Compound, Symmetry, System, lab value, Method, Result
Cs2Pb2ClF5, Imm2, -, -, "PBEsol, harmonic, at constant volume", harmonic heat capacity at 298 K by PBEsol 240 J/(mol K)
cubic magnesium silicide (Mg2Si), -, -, "linear thermal expansion coefficient 14.8 10⁻⁶/K (CaF2 type), Grüneisen parameter 1.32 (high-temperature value, thermal expansion), heat capacity 67.86 J/(mol K) (C1 type, 298 K), standard entropy 18 cal/(mol K) (298 K)", GGA-PBEsol, mean linear thermal expansion coefficient at 300 K 13.91 10⁻⁶/K; mean Grüneisen parameter at 300 K 1.325; heat capacity at constant pressure at 300 K 68.61 J/(mol K); entropy at 298.15 K 76.77 J/(mol K)
B2 ScCu, Pm-3m, -, -, GGA-PBEsol, mean linear thermal expansion coefficient at 300 K 13.14 10⁻⁶/K; mean Grüneisen parameter at 300 K 1.580; heat capacity at constant pressure at 300 K 49.54 J/(mol K); entropy at 298.15 K 74.68 J/(mol K)
PdS, P42/mmc, -, PdS (P42/m): standard entropy 46 J/(mol K) (298 K), GGA-PBEsol, entropy at 298.15 K 55.94 J/(mol K)
Y2ReTc3 intermetallic, "P63/mmc, no. 194", -, -, "PET-OMAD, harmonic, at constant volume, on a structure that the potential relaxed and DFT didn't", harmonic heat capacity at 298 K by a learned potential 142.8 J/(mol K)
CoPtO2, R-3m, element: Pt, -, "PBEsol, harmonic", ratio of the lowest phonon gap's upper edge to its lower (1 if there is no gap) by PBEsol 1.13; zero-point energy by PBEsol 77.2 meV per atom; vibrational entropy at 298 K by PBEsol 67.2 J/(mol K); mean frequency of Pt's vibrations by PBEsol 147 cm⁻¹; mean force constant of Pt by PBEsol 313 N/m; root-mean-square displacement of Pt along one axis at 0 K by PBEsol 0.0261 Å
AlB2-type chromium diboride, -, "double counting: fixed, kelvin: 600", "CrB2 (P6/mmm): band gap 0 eV (a metal, no gap), Sommerfeld coefficient 13.59 mJ/(mol K²)", "PBEsol+DMFT at 600 K with a fixed double counting, paramagnetic", "paramagnet's gap by DMFT 0.0 eV; mass enhancement by DMFT 3.0; electronic heat capacity coefficient γ by DMFT, per formula unit 20.7 mJ/(mol K²); lasting local moment by DMFT 1.2 μB; instantaneous local moment by DMFT 2.21 μB"
hafnium tantalum carbide (HfTa3C4), "Pm-3m, no. 221", -, -, PET-OMAD-S (machine-learned potential), mean linear thermal expansion coefficient at 300 K 5.560 10⁻⁶/K; mean Grüneisen parameter at 300 K 1.768; heat capacity at constant pressure at 300 K 148.72 J/(mol K); entropy at 298.15 K 171.12 J/(mol K)
LuRhSn intermetallic, "P-62m, no. 189", element: Sn, -, "PBEsol, harmonic, at constant volume", harmonic heat capacity at 298 K by PBEsol 72.6 J/(mol K)
LaTe, Fm-3m, -, -, "PET-OMat, quasi-harmonic to first order, at constant pressure, on a structure that the potential relaxed and DFT didn't", heat capacity at constant pressure at 300 K by a learned potential 49.8 J/(mol K)
gold scandium fluoride (AuScF6), "P-1, no. 2", -, -, "a learned potential, harmonic, on a structure that the potential relaxed and DFT didn't", ratio of the lowest phonon gap's upper edge to its lower (1 if there is no gap) by a learned potential 1; zero-point energy by a learned potential 53.4 meV per atom; vibrational entropy at 298 K by a learned potential 222.4 J/(mol K)
ScCu2 intermetallic, "I4/mmm, no. 139", -, -, GGA-PBEsol, entropy at 298.15 K 101.07 J/(mol K)